Computed values

Crystal	Space group	Functional	Unit cell volume [Å³]	Number of atoms in the cell	Volume per atom [Å³]
ZrTi2Pd5	P4mm	r2SCAN	128.9	8	16.12